[DFT (r2SCAN)] ordered NaSn0.5Ge0.5I3 in R3 (remark: doubtful: this method may have relaxed the cell to another structure than the given one): lowest optical phonon at the zone centre (negative if imaginary) = 24.01 cm⁻¹